First-principles data

We ran r2SCAN on tetragonal Ga4Ti2Ho [I4/mmm] and found that its Curie–Weiss temperature excluding 4f moments is 263 K.
When orthorhombic Pt5PdSb2 [Pbam] is calculated with r2SCAN, the density of states at the Fermi level with spin-orbit coupling is 0.49 per eV per atom.
We ran HSE06 on tetragonal dizirconium silicide (Zr2Si) [I4/mmm] and found that its calculated E_gap is 0.00 eV. Experimentally, Zr2Si (tetragonal, I4/mcm) has a band gap of 0 eV (metallic, no gap).
We ran r2SCAN on trigonal Hg2CaCs3F9 [P-3m1] and found that its cell volume per atom is 19.0 A^3/atom.
When tetragonal ZnCoHfSc [P4mm] is calculated with r2SCAN, the density of states at the Fermi level with spin-orbit coupling is 0.53 per eV per atom and the SOC-corrected cohesive energy is 4.39 eV/atom.
When a Cu vacancy defect in monoclinic ZnCu2SiTe2S2 [C2] (at the defect's most favorable μ limit) is calculated with r2SCAN with HSE06 band edges, the formation energy at the VBM for charge state 0 is 0.78 eV and the formation energy at the VBM for charge state -1 is 0.85 eV.
We ran r2SCAN on trigonal AlNi6Hf2 [P-3m1] and found that its L* is 82, its a* coordinate in CIELAB color space is -1, its CIELAB b* (+ yellow, − blue) is 2 and its CIELAB chroma is 2.
We ran r2SCAN on trigonal Ga2Au2MgLa [P-3m1] and found that its La-5d N(E_F) per eV per La atom is 1.05, its La-4f N(E_F) per eV per La atom is 0.091, its Au-5d N(E_F) per eV per Au atom is 0.10, its Ga-4s N(E_F) per eV per Ga atom is 0.026 and its Ga-4p N(E_F) per eV per Ga atom is 0.56.
When tetragonal Zn2HgMgSe4 [I-42m] is calculated with r2SCAN + spin-orbit coupling, the σ_aa/τ at zero doping and T = 900 K is 0.0010 ×10¹⁸ per Ω m s and the ratio of c-axis electrical conductivity to relaxation time at 900 K without doping is 0.00093 ×10¹⁸ per Ω m s.
We ran r2SCAN on amorphous Hf0.8Si0.2O2 on 4H-SiC (remark: a learned potential made the glass) and found that its insulator density is 7.285 g cm⁻³ and its ε_∞ of the gate dielectric is 3.510.
We ran PBEsol on tetragonal IrBa2O4 [I4/mmm] (under biaxial strain of -1% in the (001) plane) and found that its density of states within about 0.2 eV of the Fermi energy is 0.502 states/eV per atom, its ΔE vs. the undeformed cell is 3.131 meV atom⁻¹ and its mean in-plane stress σ_∥ (positive = tensile) is -3.318 GPa.
We ran r2SCAN + spin-orbit coupling on conduction electrons in trigonal ScCu2YO4 [P-3m1] and found that its Seebeck coefficient at 300 K and a carrier concentration of 1e+18 cm⁻³ is -602 μV K⁻¹, its Seebeck coefficient at 300 K and a carrier concentration of 1e+19 cm⁻³ is -404 μV K⁻¹, its Seebeck coefficient at 300 K and a carrier concentration of 1e+20 cm⁻³ is -214 μV K⁻¹ and its Seebeck coefficient at 300 K and a carrier concentration of 1e+21 cm⁻³ is -69 μV K⁻¹.
When monoclinic Ir4Sr7O15 [P2_1] is calculated with HSE06, the calculated min. direct gap is 1.42 eV, the calculated energy gap including spin-orbit interaction is 1.31 eV and the calculated minimum vertical band gap in the presence of SOC is 1.31 eV.
We ran r2SCAN on orthorhombic CrGaSe3 [Pnma] (T = 300 K) and found that its lattice component of thermal conductivity (κ_l) is 9.9 W/mK, its κ_lat without phonon-isotope scattering is 10 W/mK, its polycrystalline lattice thermal conductivity (100 nm grain size) is 4.9 W/mK, its lattice contribution to the thermal diffusivity is 6.2 mm²/s, its volumetric specific heat at constant volume is 1.61 MJ/(m³ K) and its anharmonic phonon line width in % of frequency (heat-capacity-weighted average) is 0.66.
When tetragonal Mg4Y3 [I4/mmm] is calculated with r2SCAN (remark: metallic, and in good metals electrons carry most of the heat), the bulk modulus divided by modulus of rigidity is 1.60, the longitudinal speed of sound is 4.83 km/s, the v_t is 2.82 km/s, the average sound velocity is 3.12 km/s, the T_Debye is 309 K and the κ_ph,min is 0.64 W/mK.
We ran BLYP on rhombohedral TiMgN2 [R-3m] and found that its cell volume per atom is 10.2 A^3/atom.
When the BP (110)/Cr2O3 (10-11) interface is calculated with r2SCAN+rVV10 with HSE06 band edges, the E_v(film) - E_v(substrate) is 2.44 eV and the E_c(film) - E_c(substrate) is -0.16 eV.
When triclinic Mn4Li8O11 [P1] is calculated with r2SCAN+U, the NN Mn–O separation is 1.87 Å and the NN Li–O separation is 1.90 Å.
We ran r2SCAN on orthorhombic RuNiSi [Pnma] and found that its absorptive part of the interband relative permittivity at 0.5 eV is 73, its absorptive part of the interband relative permittivity at 0.75 eV is 40, its absorptive part of the interband relative permittivity at 1 eV is 33, its absorptive part of the interband relative permittivity at 1.25 eV is 27, its absorptive part of the interband relative permittivity at 1.5 eV is 24 and its absorptive part of the interband relative permittivity at 2 eV is 19.
We ran HSE06 on rhombohedral ScCaAsSe [R3m] and found that its calculated E_gap is 0.94 eV.
When monoclinic VP2O7 [C2/c] (T = 600 K) is calculated with r2SCAN+U, the size of cubic forces relative to harmonic forces in per cent for classical thermal motion is 18, the percent of heat-carrying phonon scattering due to four-phonon processes is 17 and the percent of lattice heat conduction due to interband phonon tunneling is 14.
When C10H14N2O8P2Zn2 [P21/c] is calculated with r2SCAN+rVV10, the effective electron mass in the b direction is 4.1 m_0 and the electron effective mass along c is 13 m_0.
When K2NbO3F [I4mm] is calculated with r2SCAN shifted to the HSE06 gap, the long-wavelength index of refraction is 1.85, the high-frequency relative permittivity is 3.42, the RI at 589 nm is 1.90, the birefringence in the long-wavelength limit is 0.092, the Δn at 589 nm is 0.119 and the V-number is 24.
We ran r2SCAN on monoclinic NbAg3Cl2F6 [C2/m] and found that its NN Nb–F separation is 1.90 Å and its NN Ag–Cl separation is 2.46 Å.